Simulation summary

Compound, Space group, Functional, Electron-phonon coupling λ in r2SCAN
SrPd2Ge2, I4/mmm, linear response in r²SCAN, 0.77